crystal; space group; system; method; remark; result
V6CoAs; Pm-3; -; DFT (r2SCAN); -; "vanadium 3d density of states at the Fermi energy per eV per vanadium atom 1.21; cobalt 3d density of states at the Fermi energy per eV per cobalt atom 0.77; arsenic 4s density of states at the Fermi energy per eV per arsenic atom 0.024; arsenic 4p density of states at the Fermi energy per eV per arsenic atom 0.18"
MnSeO3; P21/c; -; r2SCAN+U and HSE06; -; highest polar longitudinal optical phonon frequency 890 cm^-1
Eu(BF4)Cl; Pmn21; -; DFT (r2SCAN); -; theoretical VBM–CBM gap 2.54 eV
BaMo2F8; Immm; neutral interstitial Cu atom (Cu_i), 33-atom cell; hybrid DFT (HSE06); not the ground state; maximum host-atom displacement 1.317 Å